Computed values

Meep, on r²SCAN gives B1 Ge2 Os3 Sc3 (#174) a wire-grid extinction ratio at 365 nm of 48.3 dB and a wire-grid transmittance at 365 nm of 60 %.

Meep, on r²SCAN with the gap of HSE06 gives Co7 Fe14 S8 Sb16 Sn5 Sr8 Ta19 Zr2 (#44) (gap: HSE06, wavelength: 365, period: 100, width: 30, height: 150) a wire-grid extinction ratio at 365 nm of 38.1 dB and a wire-grid transmittance at 365 nm of 64 %.

Meep, on r²SCAN predicts that HfTiTa2Re4 (P4/mmm) has a wire-grid extinction ratio at 365 nm of 52.4 dB and a wire-grid transmittance at 365 nm of 58 %.

Meep, on r²SCAN with the gap of HSE06 predicts that Re₂MnCuSi₅ (rhenium manganese copper silicide) (#44) has a wire-grid extinction ratio at 365 nm of 43.0 dB and a wire-grid transmittance at 365 nm of 51 %.

Meep, on r²SCAN with the gap of HSE06 gives marcasite-type RuTe₂ a wire-grid extinction ratio at 365 nm of 53.1 dB and a wire-grid transmittance at 365 nm of 55 %.

Meep, on r²SCAN+rVV10 predicts that PaOs3B (P-6m2) has a wire-grid extinction ratio at 365 nm of 37.3 dB and a wire-grid transmittance at 365 nm of 65 %.

Meep, on r²SCAN predicts that Ca4Y2Pb2CO (P4/mmm) (gap: HSE06, wavelength: 365, period: 100, width: 30, height: 150) has a wire-grid extinction ratio at 365 nm of 33.0 dB and a wire-grid transmittance at 365 nm of 64 %.

Meep, on r²SCAN predicts that Sc₂HfN₃ (scandium hafnium nitride) (#164) has a wire-grid extinction ratio at 365 nm of 8.5 dB and a wire-grid transmittance at 365 nm of 80 %.

Meep, on r²SCAN with the gap of G₀W₀@r²SCAN gives BiCoTeO6 (P-31c) (gap: G0W0, wavelength: 365, period: 100, width: 30, height: 150) a wire-grid extinction ratio at 365 nm of 4.8 dB and a wire-grid transmittance at 365 nm of 87 %.

Meep, on r²SCAN+U predicts that NiPd3O6 (Pmc21) has a wire-grid extinction ratio at 365 nm of 22.5 dB and a wire-grid transmittance at 365 nm of 66 %.